Computed values

| Crystal | Space group | System | Method | Remark | Result |
|---|---|---|---|---|---|
| Ge2O7Sr2Zn | P-421m | neutral V_Zn defect, in the zinc-rich limit | r2SCAN meta-GGA | - | energy of formation 6.78 eV |
| Ca4SeTe3 | Cmmm | - | DFT-LDA | - | lowest ω_opt(Γ) (< 0 if imaginary) 60.14 cm^-1 |
| ErSe2Tl | R-3m | - | HSE06 hybrid DFT | - | intrinsic conductivity per unit relaxation time (σ/τ) at T = 900 K 0.00037 ×10¹⁸ per Ω m s |
| Ca3Ga4Ge4 | C2/m | - | r2SCAN meta-GGA | metallic, and in good metals electrons carry most of the heat | ratio of bulk modulus to shear modulus 2.14; speed of longitudinal sound waves 4.36 km s⁻¹; transverse speed of sound 2.34 km s⁻¹; average sound speed v_avg 2.61 km s⁻¹; Debye temperature T_D 278 K; minimal lattice thermal conductivity (k_min) 0.64 W/m·K |
| Ni2PdPtGe2 | P4mm | - | r2SCAN meta-GGA | - | resistivity × MFP, worst axis 33.0 ×10⁻¹⁶ Ω m² |
| NiAs(10-11) on a Mg(10-10) substrate | - | - | r2SCAN+rVV10 | - | work of separation 1.69 J m⁻²; minimum interfacial distance 2.46 Å; contact potential difference Φ(NiAs) − Φ(Mg) 1.35 eV |
| PtSi on CdSe(000-1) | - | - | r2SCAN meta-GGA | - | γ_int 0.77 J m⁻² |
| Mn3P4V | Pm | - | r2SCAN+DMFT at 600 K with a fixed double counting | - | relative DMFT spectral weight of the magnetic ions at the poorer gap edge (taken as 0 for no gap or a gap set by a wide band) 0.00 % |
| Ba4O10PtTi2 | Cmce | electrons | r2SCAN + spin-orbit coupling | - | Seebeck coefficient S at T = 600 K and doping concentration 1e+18 cm⁻³ -718 uV/K; Seebeck coefficient S at T = 600 K and doping concentration 1e+19 cm⁻³ -520 uV/K; Seebeck coefficient S at T = 600 K and doping concentration 1e+20 cm⁻³ -322 uV/K; Seebeck coefficient S at T = 600 K and doping concentration 1e+21 cm⁻³ -126 uV/K |
| B2BaGeSe6 | P1 | 600 K | r2SCAN meta-GGA | - | force from third-order IFCs as % of that from second-order IFCs at classical thermal displacements 22; percentage contribution of four-phonon processes to the scattering of heat-carrying phonons 12; Wigner coherence term as a percentage of total κ_L 14 |
| L10 IrNb | - | - | DFT-LDA | - | formation energy from the elements -0.55 eV atom⁻¹ |
| Co13Ir2Pd2B2 | P2/m | - | r2SCAN meta-GGA | - | bulk modulus 215 GPa |
| GaO4Zn3 | I-42m | - | r2SCAN meta-GGA | - | ⟨V_Bader⟩(Zn) 11.5 Å³; ⟨V_Bader⟩(Ga) 9.6 Å³; ⟨V_Bader⟩(O) 13.2 Å³ |
| Hg2InLiS2Se2 | C2 | 1/1 superlattice | HSE06 hybrid DFT | - | calculated band-gap energy 1.48 eV |
| CdMgTe2 | P-4m2 | - | AM05 | - | G_H 13.30 GPa; VRH Young's modulus 35.61 GPa; C11 58.46 GPa; C12 21.21 GPa; C13 30.98 GPa |
| In3I2Cl | I4/mmm | - | r2SCAN+rVV10 | - | electron effective mass in the ab plane 0.47 m_0; electron effective mass along c 0.37 m_0 |
| Rb4HCl3 | Cmmm | at 4 GPa | DFT (PBEsol) | - | lowest ω_opt(Γ) (< 0 if imaginary) 26.18 cm^-1; one-third of the trace of the high-frequency dielectric tensor 2.697; mean long-wavelength refractive index 1.642 |
| B24CMg2 | P-4n2 | V_C defect | DD-RSH-CAM | - | (2+/+) CTL above the VBM 0.93 eV; (2+/+) CTL below the CBM 2.57 eV; (3-/4-) CTL above the VBM 3.24 eV; (3-/4-) CTL below the CBM 0.27 eV |
| CaO2Sr | R-3m | +2% biaxial strain parallel to (0001) | rigid-ion Morse (force field) | - | strain energy per atom 5.318 meV atom⁻¹; average in-plane stress (σ_xx + σ_yy)/2 (tensile > 0) 2.715 GPa |
| Ba2NpO10P2 | C2/m | - | r2SCAN+U | - | width of the fully spin-polarized energy window below the VBM 0.04 eV; energy of the other spin channel's band edge above the conduction band minimum 0.44 eV |
| RhRu3Y4 | Pmmm | - | r2SCAN meta-GGA | - | average net Bader charge per Y atom 1.53 e; average net Bader charge per Ru atom -1.53 e; average net Bader charge per Rh atom -1.53 e |
| AlH6NaSr | F-43m | - | r2SCAN meta-GGA | - | energy separation between the two highest valence bands 2.21 eV |
| Ba2ClF7Ni2 | P21/m | - | r2SCAN+U | - | chlorine electric field gradient (V_zz) 10.5 ×10²¹ V/m²; Cl-site field-gradient asymmetry parameter 0.15; absolute value of eQV_zz/h at the chlorine nucleus 20.8 MHz; highest NQR transition frequency for Cl 10.5 MHz |
| Cu6Sc2Zn | P-3m1 | - | r2SCAN meta-GGA | - | 400–700 nm absorption cross section per volume of a sphere in water in the small-particle limit 23 μm²/μm³; 700–1350 nm absorption cross section per volume of a sphere in water in the small-particle limit 3.7 μm²/μm³ |